Computed values

We ran r²SCAN on orthorhombic CuBiLa₂S₅ [Pnma] and found that its electron–LO-phonon coupling constant αe is 2.46, its electron polaron binding energy is 78 meV, its Fröhlich α (holes) is 1.68, its binding energy of the hole polaron is 53 meV and its average longitudinal optical (LO) phonon energy is 31 meV.

We ran r²SCAN on rhombohedral Ir₂Sc₂Ca₃Sr₃O₁₂ [R32] and found that its density ρ is 6.09 g/cm³, its E_compound − E_competing phases is 56 meV/atom and its cohesion energy is 5.86 eV per atom.

We ran MACE-MPA-0 (machine-learned potential) on tetragonal Hf₂Si₃C₅ [I-4m2] and found that its polycrystalline shear modulus in the Voigt-Reuss-Hill approximation is 46.20 GPa, its Hill-averaged Young's modulus is 127.5 GPa, its C11 is 322.7 GPa, its C12 is 59.20 GPa, its C13 is 146.4 GPa and its C33 is 253.7 GPa.

We ran HSE on a Ho-for-Ca substitution (HoCa) in orthorhombic AgCaSb [Pnma] (remark: further charges may be stable; 4f levels left out) and found that its E(1+/0) - E_VBM is 0.40 eV and its E_CBM - E(1+/0) is 0.02 eV.

We ran BLYP on Zn2Cd4Te5Se [Cm] and found that its harmonic mean of the directional hole effective masses is 0.170 m_0.

We ran HSE on monoclinic NbSrBa₂O₆ [C2/m] and found that its theoretical band gap is 0.3 eV.

When orthorhombic Cd₂Ca [Imma] is calculated with r²SCAN, the highest phonon frequency ω_max is 177 1/cm, the phonon band center is 102 1/cm, the Debye temp. (from avg. phonon frequency) is 196 K, the widest phononic band gap is 0 1/cm, the E_ZPE is 19.0 meV/atom and the cV(298 K) is 0.276 J/(g K).

When SbAs3Se6 [P21/m] (+1.6% uniaxial strain along [100], other dimensions held) is calculated with DFT-LDA, the theoretical direct band gap is 0.675 eV.